C10H24Mn2O14 (P-1, no. 2) / r2SCAN+rVV10 / average Mn Bader charge 1.59 e / average H Bader charge 0.34 e / average C Bader charge 0.67 e / average O Bader charge -1.30 e
AgCrSe2 (R-3m, no. 166) / r2SCAN meta-GGA / mean Cr spin magnetic moment including the spin polarization it induces 3 Bohr magnetons
LiNi3O4 (Cmmm) / HSE06 hybrid DFT / V/N 8.8 Å3/atom
MnPt3Ni4 (P4/mmm, no. 123), +0.5% biaxial strain in the (001) plane / DFT-LDA (remark: not the ground state) / density of states within about 0.2 eV of the Fermi energy 1.667 states/eV per atom / spin polarisation near the Fermi level -6.20 % / maximum spin magnetic moment on a single atom 2.688 Bohr magnetons
Rb4Pa3US12 (Im-3m) / HSE06 hybrid DFT / calculated band gap 1.80 eV
La6Zn5Sb (Cmmm, no. 65) / r2SCAN meta-GGA / spectral extent of optical hyperbolicity 0.00 eV / mean interband ε″ (800–2500 nm) 38
V2MnNiIr2Al2 (P-4m2, no. 115) / r2SCAN meta-GGA / V/N 13.2 Å3/atom
V5GaSi2 (I4/mcm, no. 140) / r2SCAN meta-GGA / mean interband ε″ (800–2500 nm) 46